Simulation summary

HSE06 gives Mg on Lu's site in fergusonite LuNbO4 [C2/c] an E(2+/3+) - E_VBM of 0.44 eV and an E_CBM - E(2+/3+) of 4.79 eV.

r2SCAN with HSE06 band edges predicts that As_O in ZnInGaO₄ [R3m, no. 160] (3a position with (x, y, z) = (0, 0, 0.36)) (remark: further charges may be stable) has an acceptor ionization energy (−/0) of 2.63 eV and an E_CBM - E(−/0) of 0.37 eV.

HSE06 gives interstitial Tm in CsTmS2 [R-3m] (remark: 4f levels left out) an E(2+/3+) - E_VBM of 2.14 eV, an E_CBM - E(2+/3+) of 0.86 eV, an E(+/2+) - E_VBM of 2.39 eV and an E_CBM - E(+/2+) of 0.61 eV.

r2SCAN with HSE06 band edges predicts that Cl on O's site in La3SbO3 [C2/m] (site 4i at 0.06 0 0.2) has an E(0/+) - E_VBM of 0.44 eV and a donor ionization energy (0/+) of 0.86 eV.

r2SCAN with HSE06 band edges predicts that interstitial H in BaGeSi3O9 [P-6c2] has an E(−/+) - E_VBM of 4.26 eV and an E_CBM - E(−/+) of 1.74 eV.

r2SCAN with HSE06 band edges predicts that Nb_Mo in scheelite-type SrMoO₄ (remark: further charges may be stable) has an acceptor ionization energy (−/0) of 1.73 eV and an E_CBM - E(−/0) of 3.52 eV.

r2SCAN+rVV10 with HSE06 band edges gives P_S in HfS₃ [P2₁/m, no. 11] (Wyckoff 2e, x = 0.03, y = 0.25, z = 0.83) an E(2+/3+) - E_VBM of 0.21 eV, an E_CBM - E(2+/3+) of 1.76 eV, an E(+/2+) - E_VBM of 0.42 eV, an E_CBM - E(+/2+) of 1.55 eV, an E(0/+) - E_VBM of 1.01 eV and a donor ionization energy (0/+) of 0.96 eV.

HSE06 gives Pm_Na in Na₂SiO₂(OH)₂·4H₂O [P1̄, no. 2] (remark: further charges may be stable; 4f levels left out) an E(0/2+) - E_VBM of 3.98 eV and an E_CBM - E(0/2+) of 2.43 eV.

HSE06 predicts that Ta on Hf's site next to interstitial H in HfZrO4 [Pc] (an ordered alloy) (remark: some electrons of Ta_Hf–H_i(-3) may be the host's own) has an E(3−/2−) - E_VBM of 5.14 eV and an E_CBM - E(3−/2−) of 0.44 eV.

HSE06 gives C_O in As₂O₅ [P2₁2₁2₁, no. 19] (4a position with (x, y, z) = (0.21, 0.22, 0.25)) (remark: further charges may be stable) an E(2−/0) - E_VBM of 3.15 eV and an E_CBM - E(2−/0) of 0.62 eV.

r²SCAN predicts that the Ti_Si–V_Si center in 4H-SiC (remark: Ti_Si–v_Si can rearrange into a lower defect) has an E(3−/2−) - E_VBM of 2.26 eV.

HSE06 gives S on Cd's site in CdZn4S5 [P3m1] (site 1a at 0 0 0) (remark: further charges may be stable) an E(+/2+) - E_VBM of 0.38 eV, an E_CBM - E(+/2+) of 2.19 eV, an E(0/+) - E_VBM of 0.70 eV and a donor ionization energy (0/+) of 1.86 eV.

r2SCAN with HSE06 band edges gives P_Si in Pr₅Si₂O₈(SeO₃)₃F [P1̄, no. 2] (Wyckoff site 2i, x = 0.12, y = 0.72, z = 0.38) (remark: 4f levels left out) an E(0/+) - E_VBM of 3.73 eV, a donor ionization energy (0/+) of 1.85 eV, an acceptor ionization energy (−/0) of 3.89 eV and an E_CBM - E(−/0) of 1.69 eV.

HSE06 predicts that V_S in HfOS [P2₁3, no. 198] (remark: further charges may be stable) has an E(+/2+) - E_VBM of 2.37 eV, an E_CBM - E(+/2+) of 1.64 eV, an E(0/+) - E_VBM of 2.74 eV and a donor ionization energy (0/+) of 1.27 eV.

r2SCAN+rVV10 with HSE06 band edges predicts that Ba_K in K₄ZnAs₂ [R3̄m, no. 166] (Wyckoff position 6c at (0, 0, 0.21)) has an E(0/+) - E_VBM of 1.37 eV and a donor ionization energy (0/+) of 0.06 eV.

HSE06 predicts that V_O in RbNa₂BO₃ [Pmmn, no. 59] (4f site at (0.54, 0.25, 0.66)) (remark: further charges may be stable) has an E(+/2+) - E_VBM of 1.86 eV, an E_CBM - E(+/2+) of 2.99 eV, an E(0/+) - E_VBM of 2.70 eV and a donor ionization energy (0/+) of 2.15 eV.